Simulation summary

| crystal | symmetry | theory | density of states within about 0.2 eV of the Fermi energy [states/eV per atom] |
|---|---|---|---|
| Ti₂PtNiCu₂Al₂ | #115 | vdW-DF | 0.498 |